According to r²SCAN, Bi1 La1 O3 [R3c] (remark: signs depend on the cell's orientation) has an ions' part of the Pockels coefficient (r33) of -8.64 pm/V, an ions' part of the Pockels coefficient (r13) of -6.23 pm/V, an ions' part of the Pockels coefficient (r51) of -6.19 pm/V and an ions' part of the Pockels coefficient (r22) of -3.49 pm/V.

At the r²SCAN level, melilite-type Ba$_{2}$MgGe$_{2}$O$_{7}$ (remark: signs depend on the cell's orientation) shows an ions' part of the Pockels coefficient (r41) of 0.37 pm/V and an ions' part of the Pockels coefficient (r63) of 0.01 pm/V.

At the r²SCAN level, beta-BBO (remark: signs depend on the cell's orientation) shows an ions' part of the Pockels coefficient (r22) of 1.69 pm/V, an ions' part of the Pockels coefficient (r51) of -0.37 pm/V, an ions' part of the Pockels coefficient (r13) of 0.06 pm/V and an ions' part of the Pockels coefficient (r33) of -0.07 pm/V.

At the r²SCAN and r²SCAN+rVV10 level, As1 Ge1 P1 [C2] (remark: signs depend on the cell's orientation) shows an ions' part of the Pockels coefficient (r32) of -0.16 pm/V, an ions' part of the Pockels coefficient (r43) of -0.08 pm/V, an ions' part of the Pockels coefficient (r61) of 0.39 pm/V, an ions' part of the Pockels coefficient (r52) of -0.33 pm/V, an ions' part of the Pockels coefficient (r12) of 0.11 pm/V and an ions' part of the Pockels coefficient (r63) of -0.18 pm/V.

According to r²SCAN, ullmannite-type BiIrSe (remark: signs depend on the cell's orientation) has an ions' part of the Pockels coefficient (r41) of 0.15 pm/V.

According to r²SCAN, O4 Sc1 Y1 [Cm] (remark: signs depend on the cell's orientation) has an ions' part of the Pockels coefficient (r21) of -2.14 pm/V, an ions' part of the Pockels coefficient (r62) of -1.74 pm/V, an ions' part of the Pockels coefficient (r11) of 1.69 pm/V, an ions' part of the Pockels coefficient (r42) of -1.08 pm/V, an ions' part of the Pockels coefficient (r53) of -0.82 pm/V and an ions' part of the Pockels coefficient (r33) of 0.76 pm/V.

According to r²SCAN, Zn3BeS4 [R3m] (remark: signs depend on the cell's orientation) has an ions' part of the Pockels coefficient (r33) of 0.23 pm/V, an ions' part of the Pockels coefficient (r22) of 0.08 pm/V, an ions' part of the Pockels coefficient (r51) of -0.08 pm/V and an ions' part of the Pockels coefficient (r13) of -0.04 pm/V.

At the r²SCAN and r²SCAN+rVV10 level, Ge1 Se4 Sr3 [Pmm2] (remark: signs depend on the cell's orientation) shows an ions' part of the Pockels coefficient (r51) of 69.2 pm/V, an ions' part of the Pockels coefficient (r42) of 14.4 pm/V, an ions' part of the Pockels coefficient (r33) of 2.64 pm/V, an ions' part of the Pockels coefficient (r13) of -2.19 pm/V and an ions' part of the Pockels coefficient (r23) of -0.10 pm/V.

According to r²SCAN, melilite-type Nd$_{2}$Be$_{2}$SiO$_{7}$ (remark: signs depend on the cell's orientation) has an ions' part of the Pockels coefficient (r41) of -0.23 pm/V and an ions' part of the Pockels coefficient (r63) of -0.16 pm/V.

According to r²SCAN, kiddcreekite (Cu$_{6}$SnWS$_{8}$) (remark: signs depend on the cell's orientation) has an ions' part of the Pockels coefficient (r41) of -0.08 pm/V.

At the r²SCAN and r²SCAN+rVV10 level, α-zinc chloride (remark: signs depend on the cell's orientation) shows an ions' part of the Pockels coefficient (r63) of -2.35 pm/V and an ions' part of the Pockels coefficient (r41) of -1.50 pm/V.

At the r²SCAN and r²SCAN+rVV10 level, Cd2 Hg1 S2 Se1 [Cmc2$_{1}$] (remark: signs depend on the cell's orientation) shows an ions' part of the Pockels coefficient (r33) of 5.23 pm/V, an ions' part of the Pockels coefficient (r23) of -2.28 pm/V, an ions' part of the Pockels coefficient (r42) of -1.54 pm/V, an ions' part of the Pockels coefficient (r13) of -1.08 pm/V and an ions' part of the Pockels coefficient (r51) of -1.10 pm/V.

According to r²SCAN, MgRh2SnO6 [R3] (remark: signs depend on the cell's orientation) has an ions' part of the Pockels coefficient (r33) of -1.06 pm/V, an ions' part of the Pockels coefficient (r22) of -0.15 pm/V, an ions' part of the Pockels coefficient (r13) of -0.86 pm/V, an ions' part of the Pockels coefficient (r11) of -0.22 pm/V, an ions' part of the Pockels coefficient (r51) of -0.42 pm/V and an ions' part of the Pockels coefficient (r41) of -0.06 pm/V.

At the r²SCAN and r²SCAN+rVV10 level, Cu1 Ga1 Se4 Sn1 [I$\bar{4}$] (remark: signs depend on the cell's orientation) shows an ions' part of the Pockels coefficient (r41) of 0.83 pm/V, an ions' part of the Pockels coefficient (r63) of -0.05 pm/V, an ions' part of the Pockels coefficient (r51) of -0.20 pm/V and an ions' part of the Pockels coefficient (r13) of 0.12 pm/V.

At the r²SCAN and r²SCAN+rVV10 level, As1 Mg1 P1 Sn1 [Cc] (remark: signs depend on the cell's orientation) shows an ions' part of the Pockels coefficient (r23) of 0.69 pm/V, an ions' part of the Pockels coefficient (r13) of -0.73 pm/V, an ions' part of the Pockels coefficient (r42) of 0.61 pm/V, an ions' part of the Pockels coefficient (r51) of -0.64 pm/V, an ions' part of the Pockels coefficient (r53) of 0.22 pm/V and an ions' part of the Pockels coefficient (r21) of 0.14 pm/V.

According to r²SCAN and r²SCAN+rVV10, PtOF2 [Pca21] (remark: signs depend on the cell's orientation) has an ions' part of the Pockels coefficient (r13) of 0.70 pm/V, an ions' part of the Pockels coefficient (r51) of -0.32 pm/V, an ions' part of the Pockels coefficient (r23) of -0.19 pm/V, an ions' part of the Pockels coefficient (r33) of 0.48 pm/V and an ions' part of the Pockels coefficient (r42) of -0.06 pm/V.